{"formula": "Al7Sb2Te8", "sg": "C2", "xc": "an optimally tuned hybrid (PBE-based)", "tuned share of exact exchange at short range [%]": 37.0, "spread of the Wannier function that it's tuned on [Å²]": 3.06}
{"formula": "ScSbO4", "sg": "P21/c", "xc": "an optimally tuned hybrid (PBE-based)", "tuned share of exact exchange at short range [%]": 26.8, "spread of the Wannier function that it's tuned on [Å²]": 0.95}
{"formula": "BiClTe", "sg": "P6_3mc", "xc": "an optimally tuned hybrid (PBE-based)", "tuned share of exact exchange at short range [%]": 27.0, "spread of the Wannier function that it's tuned on [Å²]": 4.56}
{"formula": "AgFSeSr", "sg": "P4/nmm", "xc": "an optimally tuned hybrid (PBE-based)", "tuned share of exact exchange at short range [%]": 29.5, "spread of the Wannier function that it's tuned on [Å²]": 2.43}